r2SCAN gives ordered SrIn1.5Al0.5 [P3m1] an E above hull of 16 meV per atom, a cohesive energy of 2.92 eV/atom, a total density of states (TDOS) at EF of 0.10 per eV per atom, a bare electronic specific heat coefficient γ of 0.72 mJ/(mol K²) and a density of 5.28 g/cm3. r2SCAN predicts that FeCo7 [P4/mmm] has an E above hull of 48 meV per atom, a cohesive energy of 4.73 eV/atom, a total density of states (TDOS) at EF of 0.69 per eV per atom, a bare electronic specific heat coefficient γ of 12.96 mJ/(mol K²) and a density of 8.88 g/cm3. r2SCAN predicts that GdPtCrO6 (gadolinium platinum chromium oxide) [P-31c] has an E above hull of 135 meV per atom, a cohesive energy of 5.32 eV/atom, a total density of states (TDOS) at EF of 0.34 per eV per atom, a bare electronic specific heat coefficient γ of 7.11 mJ/(mol K²), a density of 7.59 g/cm3 and a formation energy E_f calculated with spin–orbit coupling (SOC) of -1.973 eV/atom. r2SCAN predicts that Pd12AuSn3 intermetallic [P4/mmm] has an E above hull of 21 meV per atom, a cohesive energy of 4.28 eV/atom, a total density of states (TDOS) at EF of 0.75 per eV per atom, a bare electronic specific heat coefficient γ of 28.2 mJ/(mol K²), a density of 11.94 g/cm3 and a formation energy E_f calculated with spin–orbit coupling (SOC) of -0.377 eV/atom. r2SCAN predicts that TaCo2B2 (tantalum cobalt boride) [Cmc2_1] has an E above hull of 44 meV per atom, a cohesive energy of 6.42 eV/atom, a total density of states (TDOS) at EF of 0.67 per eV per atom, a bare electronic specific heat coefficient γ of 7.90 mJ/(mol K²), a density of 11.16 g/cm3 and a formation energy E_f calculated with spin–orbit coupling (SOC) of -0.460 eV/atom. r2SCAN predicts that SrIr2Ga2 [Fddd] has an E above hull of 0.0 meV per atom, a cohesive energy of 5.02 eV/atom, a total density of states (TDOS) at EF of 0.018 per eV per atom, a bare electronic specific heat coefficient γ of 0.20 mJ/(mol K²), a density of 9.94 g/cm3 and a formation energy E_f calculated with spin–orbit coupling (SOC) of -0.652 eV/atom. r2SCAN predicts that LaNb4O6 (lanthanum niobium oxide) [P4/mmm] has an E above hull of 81 meV per atom, a cohesive energy of 6.89 eV/atom, a total density of states (TDOS) at EF of 0.38 per eV per atom, a bare electronic specific heat coefficient γ of 9.9 mJ/(mol K²) and a density of 7.20 g/cm3. r²SCAN+rVV10 gives NiVSe4 (nickel vanadium selenide) [Cm] an E above hull of 62 meV per atom, a cohesive energy of 3.98 eV/atom, a total density of states (TDOS) at EF of 0.39 per eV per atom, a bare electronic specific heat coefficient γ of 5.46 mJ/(mol K²) and a density of 5.95 g/cm3. r2SCAN predicts that RhPd2Bi4 intermetallic [C2/m] has an E above hull of 35 meV per atom, a cohesive energy of 3.48 eV/atom, a total density of states (TDOS) at EF of 0.45 per eV per atom, a bare electronic specific heat coefficient γ of 7.35 mJ/(mol K²), a density of 11.4 g/cm3 and a formation energy E_f calculated with spin–orbit coupling (SOC) of -0.173 eV/atom. r2SCAN gives MoZn3 [Pm-3m] an E above hull of 0.0 meV per atom, a cohesive energy of 2.59 eV/atom, a total density of states (TDOS) at EF of 0.21 per eV per atom, a bare electronic specific heat coefficient γ of 2.00 mJ/(mol K²) and a density of 8.66 g/cm3. r2SCAN gives Pt6Ge5 [P21/m] an E above hull of 5 meV per atom, a cohesive energy of 5.32 eV/atom, a total density of states (TDOS) at EF of 0.18 per eV per atom, a bare electronic specific heat coefficient γ of 4.7 mJ/(mol K²), a density of 13.97 g/cm3 and a formation energy E_f calculated with spin–orbit coupling (SOC) of -0.419 eV/atom. r2SCAN predicts that BaCuGa2 intermetallic [R-3m] has an E above hull of 73 meV per atom, a cohesive energy of 3.26 eV/atom, a total density of states (TDOS) at EF of 0.64 per eV per atom, a bare electronic specific heat coefficient γ of 6.04 mJ/(mol K²) and a density of 5.94 g/cm3.